According to HSE06+D3(BJ), trigonal TiSnS4 in P3m1, no. 156 (-3% biaxial (0001) strain at constant perpendicular cell length) has a theoretical energy gap of 0.89 eV. According to r2SCAN, tetragonal IrCu3 in P4/nmm, no. 129 has a mean ε2 over 800–2500 nm (interband only, no Drude term) of 56. According to r2SCAN with spin–orbit coupling, conduction-band electrons in α-magnesium sesquicarbide has a maximum PF/τ at 300 K of 7.4 ×10¹⁰ W/(m K² s), a maximum PF/τ at 600 K of 21 ×10¹⁰ W/(m K² s) and a maximum PF/τ at 900 K of 38 ×10¹⁰ W/(m K² s). According to r2SCAN, monoclinic Ni2S in C2/c, no. 15 has an average volume of nickel atoms by Bader partitioning of 11.1 Å³ and an average volume of sulfur atoms by Bader partitioning of 15.4 Å³. According to r2SCAN+rVV10 shifted to the HSE06 gap, monoclinic CdSnBr4 in C2/m, no. 12 has a direct optical absorption onset E_onset at 1 μm⁻¹ of 3.50 eV, a theoretical excess of the optical onset over the energy gap of 0.54 eV, a direct optical absorption onset E_onset at 10 μm⁻¹ of 3.76 eV, a direct-transition absorption coefficient α(589 nm) of 0.00 per μm and an ideal solar conversion efficiency of a 0.5 micron thick PV cell without phonon-assisted absorption of 1.1 %. At the LDA level, monoclinic antimony(III) oxide in P21/c, no. 14 (-3.6% biaxial (010) strain at constant perpendicular cell length) shows an E_strained − E_unstrained of 24.79 meV per atom and a mean biaxial stress (tension positive) of -7.564 GPa. At the r2SCAN level, tetragonal Gd2O2(SeO4) in I-42m, no. 121 shows an electric field gradient Vzz at Gd of -20.7 ×10²¹ V/m², an EFG asymmetry parameter η at the Gd site of 0.15, a magnitude of the Gd quadrupole coupling constant of 636 MHz, a highest Gd NQR frequency of 319 MHz, an electric field gradient Vzz at Se of -1.38 ×10²¹ V/m² and an EFG asymmetry parameter η at the Se site of 0.00. According to r2SCAN+rVV10, Pmn21 Cu2MgSiS4 (010) with a Cmce FeSi2 (110) overlayer has a work of separation (WoS) of 1.14 J m-2, a minimum atom–atom distance between film and substrate of 2.34 angstrom and an interface dipole potential step ΔV of 0.65 eV.